TlBrF in Pm; r2SCAN+rVV10; E_exfol 18.1 meV/Å^2; E_exf 80 meV atom⁻¹; vacuum level difference between the two sides of the monolayer 0.98 eV; layer thickness z_max − z_min from atomic coordinates 2.95 Å; d_interlayer (bulk) 5.59 Å
ErMo(CN)8·4H2O in P4/nmm; r2SCAN+rVV10 (remark: 4f levels left out); E_exfol 43.9 meV/Å^2; E_exf 79 meV atom⁻¹; E_exf (unrelaxed layer) 83.6 meV/Å^2; monolayer ionization energy 7.25 eV
Ba3SbTe in P3m1; r2SCAN+rVV10; E_exfol 30.8 meV/Å^2; E_exf (no vdW term) 26.0 meV/Å^2
CuNiTe in C2/m; r2SCAN+rVV10; E_exfol 29.1 meV/Å^2; E_exf 67 meV atom⁻¹; single-layer electronic density of states at the Fermi energy 0.55 per eV per atom; monolayer work function 4.35 eV; layer thickness z_max − z_min from atomic coordinates 4.47 Å
PuSBr in Pmmn; r2SCAN+rVV10; E_exfol 14.6 meV/Å^2; E_exf 57 meV atom⁻¹; monolayer ionization energy 5.65 eV; electron affinity E_EA of the free-standing monolayer 4.90 eV
PaOSeI in R3m; r2SCAN+rVV10; E_exfol 20.0 meV/Å^2; E_exf 65 meV atom⁻¹; vacuum level difference between the two sides of the monolayer 0.42 eV
AlGeSe in R-3m; r2SCAN+rVV10; E_exfol 14.9 meV/Å^2; E_exf 32 meV atom⁻¹; monolayer ionization energy 4.55 eV; electron affinity E_EA of the free-standing monolayer 3.28 eV
LuBiSe3 in R3m; r2SCAN+rVV10; E_exfol 21.2 meV/Å^2; E_exf 61 meV atom⁻¹; vacuum level difference between the two sides of the monolayer 1.23 eV; layer thickness z_max − z_min from atomic coordinates 6.69 Å
Ca2ZrN2 in R-3m; r2SCAN+rVV10; E_exfol 104.5 meV/Å^2
MgC2S2O6F6 in R-3; r2SCAN+rVV10; E_exfol 10.1 meV/Å^2; E_exf 13 meV atom⁻¹; monolayer ionization energy 8.33 eV; electron affinity E_EA of the free-standing monolayer 0.60 eV
CaSn2O3 in Pnma; r2SCAN+rVV10; E_exfol 24.9 meV/Å^2; E_exf 64 meV atom⁻¹; monolayer ionization energy 5.12 eV
MnMoTeO6 in P21212; r2SCAN+U+rVV10; E_exfol 33.9 meV/Å^2; E_exf (no vdW term) 15.29 meV/Å^2
Ba2O in P4/nmm; r2SCAN+rVV10; E_exfol 30.2 meV/Å^2; E_exf 130 meV atom⁻¹; monolayer work function 2.06 eV; layer thickness z_max − z_min from atomic coordinates 6.57 Å; strain ε of the layer when freed from the bulk -1.1 %
Co2ClF3 in C2/m; r2SCAN+U+rVV10; E_exfol 10.9 meV/Å^2; E_exf 33 meV atom⁻¹; E_exf (lower-energy stacking) 12.2 meV/Å^2; monolayer ionization energy 7.49 eV
Bi2OSe2 in P4/nmm; rev-vdW-DF2; E_exfol 32.2 meV/Å^2
ordered Hf0.5Ti0.5Se2 in C2/m; r2SCAN+rVV10; E_exfol 20.0 meV/Å^2; E_exf 77 meV atom⁻¹; monolayer ionization energy 5.58 eV; electron affinity E_EA of the free-standing monolayer 5.41 eV